Simulation summary

LDA run on bismuth chloride (BiCl3) [Pmmn] finished: conventional cell volume = 209.6 Å³, number of atoms in the cell = 8
PBEsol run on MgBeZn2Se4 [Ama2] finished: conventional cell volume (32 atoms) = 696.5 Å³